When AuNCO (Cmcm) (8 GPa) is calculated with r2SCAN+D3(BJ) (remark: doubtful), the hole mass (harmonic mean over directions) is 0.563 m_e.